Calculated properties

We ran r2SCAN on Ag5Sr in P6/mmm and found that its max. phonon frequency is 202 cm^-1, its average phonon frequency is 99 cm^-1, its Debye temperature θD from the average phonon frequency is 189 K, its maximum phonon gap width Δω_max is 0 cm^-1, its E_ZPE is 18.3 meV/atom and its cv at 298 K is 0.234 J g⁻¹ K⁻¹.